DFT results

## In2Te3 (I41md)
r2SCAN+rVV10 results
effective mass of electrons: 0.44 m_0
observed: In2Te3 (F-43m): electron mass = 0.7 m_e (300 K)

## monoclinic La2SiO5 (100) grown on orthorhombic La3TaO7 (110)
r2SCAN+rVV10 with HSE06 band edges results
band offset VBM(La2SiO5) − VBM(La3TaO7): -0.33 eV
band offset CBM(La2SiO5) − CBM(La3TaO7): 0.98 eV

## NpCl2F5 (P-1)
r2SCAN+rVV10 results
maximum spin moment within an atomic sphere: 1.73 μ_B

## CsK3Cd2Sn2 (Pm)
HSE06 results
computed energy gap: 0.4 eV

## CaMgPtIn (Amm2)
r2SCAN results
ωp: 4.01 eV
Fermi velocity vF (rms): 6.31 ×10⁵ m/s
bulk resistivity × electron mean free path: 20.2 ×10⁻¹⁶ Ω m²
lowest Drude plasma frequency: 3.21 eV
maximum plasma energy ħω_p: 4.94 eV
ρλ product along the best axis: 12.8 ×10⁻¹⁶ Ω m²

## beta-GaS (P63/mmc), +1.12% shear, axes [1-100] and [11-20]
HSE06+D3 results
wavenumber of the lowest-lying optical phonon at the Brillouin zone centre (negative if imaginary): 22.56 cm⁻¹

## AlCr12Rh7O48 (R3)
r2SCAN+U results
density: 3.60 g/cm³
energy above the lowest-energy combination of other phases: 35 meV atom⁻¹

## Sr2Bi (I4/mmm)
r2SCAN with spin–orbit coupling results
remark: The undoped crystal's own electrons and holes change the coefficient by 10 μV/K or more up to 10²⁰ per cm³ at 300 K, up to 10²¹ at 600 K and up to 10²¹ at 900 K, and the second set's often at heavier doping and lower temperature too. Those values, of which some even have their sign reversed, hang on the overlap, and on giving electrons and holes the same relaxation time. r2SCAN can close a real gap. HSE06 gives these bands no gap
ni at 300 K: 1.4e+20 cm^-3
ni at 600 K: 2.7e+20 cm^-3
ni at 900 K: 3.9e+20 cm^-3

## Mg2Ni3Ge2 (R3m)
r2SCAN results
optical dielectric constant (real part, 633 nm): -3.5
imaginary part of the relative permittivity at 633 nm: 11

## MnPtCu2 (I4/mmm)
PET-OMat-S (machine-learned potential) results
wavenumber of the lowest-lying optical phonon at the Brillouin zone centre (negative if imaginary): 138.1 cm⁻¹

## lithium niobite (LiNbO2), F substitutional on O (F_O), growth conditions giving the lowest defect formation energy
r2SCAN with HSE06 band edges results
remark: further charges may be stable
formation energy in the 0 charge state with the Fermi level at the valence band maximum: 2.28 eV
formation energy in the -1 charge state with the Fermi level at the valence band maximum: 3.79 eV

## Y2RuAu (Fm-3m)
r2SCAN results
Im ε_inter at ħω = 3 eV: 11
Im ε_inter at ħω = 5 eV: 8.8

## hexagonal InGaO3 (0001)/cubic PoO2 (111) interface
r2SCAN+rVV10 results
separation work: 1.33 J m⁻²
minimum distance across the interface d_min: 1.86 Å
potential step due to the interface dipole: 2.01 eV

## Mg5SeS4 (I4/mmm), N on Se's site, in the growth that favours it most
r2SCAN with HSE06 band edges results
remark: further charges may be stable
defect formation energy at mid-gap: 0.90 eV

## Fe3Se8 (R-3)
r2SCAN results
PDOS(EF) of iron 3d orbitals per eV per atom of Fe: 0.66
PDOS(EF) of selenium 4p orbitals per eV per atom of Se: 0.22

## FePdB2 (Imma)
LDA results
remark: doubtful: it includes the strain energy of another functional's geometry
ΔEf: -0.2 eV per atom

## azurite (Cu3(CO3)2(OH)2), temp. 300 K
r2SCAN results
constant-volume heat capacity: 2.44 MJ/(m³ K)

## CsH4I3 (C2/m)
r2SCAN+rVV10 results
in-plane effective electron mass m*e,∥: 1.9 m_0
density of states effective mass for electrons: 3.1 m_0
Nc at 300 K: 1.4e+20 cm^-3
ΔE to next CB: 2.60 eV
hole effective mass mp*: 1.4 m_0
in-plane effective mass of holes: 2.1 m_0

## Co3CuAl4 (P4/mmm)
SevenNet-0 (machine-learned potential) results
average volume per atom: 12 Å³ per atom

## junction between InP and MgSSe (75% Se), strained to InP (110)
HSE06 with spin–orbit coupling results
remark: this method failed a lab check: barrier for electrons
band offset CBM(MgS0.25Se0.75) − CBM(InP): 0.771 eV

## FeWO3F3 (R3)
r2SCAN+U+rVV10 results
largest local moment: 4.03 μ_B
μ_0M_s: 0.00 T
energy of the lowest non-ferromagnetic order relative to the ferromagnetic state: -14 meV per magnetic atom

## CaCoP2O7 (P-1), at 300 K
r2SCAN+U results
cutoff frequency for 50% of the phonon heat transport: 74 cm⁻¹
cutoff frequency for 90% of the phonon heat transport: 302 cm⁻¹

## BaMo4O8(PO4)2 (I-42m), Ta on Mo's site
r2SCAN with HSE06 band edges results
spectral width of the emission at T = 300 K (h⁺ capture, initial q = -1): 0.69 eV

## Sc2AlGe2 (C2/m)
r2SCAN results
optical dielectric constant (real part, 633 nm): 2.6
imaginary part of the relative permittivity at 633 nm: 21